| formula | symmetry | system | functional | WF [eV] |
|---|---|---|---|---|
| antiperovskite TlEr3C (310) | - | - | r2SCAN | 3.02 |
| ScCoAl | Cmcm | (001) surface | r2SCAN | 2.90 |